Compound  Space group  Functional  Result
Ga₂NiCo₄Ag  R-3m  SevenNet-l3i5 (machine-learned potential)  cell volume (hexagonal axes) 300.9 Å³; number of formula units Z 3
PtTeBr₂  P2₁/m  rVV10  volume of the unit cell (Z = 2) 234.5 Å³
Ca2PbO4  Pbam  r2SCAN  volume of the conventional unit cell (14 atoms) 193.2 Å³; volume per atom 13.80 Å³
AgNaSe₂  C2/m  r²SCAN+rVV10  conventional cell volume (Z = 2) 202.9 Å³
ZnCu₄Er  F-43m  PBEsol  unit-cell volume 339.1 Å³; number of atoms in the cell 24
Sr₄TeSe₃  Pmmm  r²SCAN+D3(BJ)  unit cell volume 256.1 Å³; number of atoms in the cell 8
Os  P63/mmc  PBE  cell volume V (2 atoms) 28.51 Å³
BiSeCl (bismuth selenide chloride)  P2₁/m  LDA  conventional cell volume 167.0 Å³; number of formula units Z 2
Al₆Ni₄Nd  P-6m2  r2SCAN  volume of the conventional unit cell (Z = 1) 162.4 Å³
C₆H₄N₂O  P2₁/c  r²SCAN+rVV10  unit cell volume (52 atoms) 520.0 Å³
Ag₅Lu  C2/m  SevenNet-0 (machine-learned potential)  volume of the conventional unit cell (12 atoms) 231.9 Å³
IrHfCaSrO₆  I-4  PBEsol  volume of the conventional unit cell 248.9 Å³; number of formula units Z 2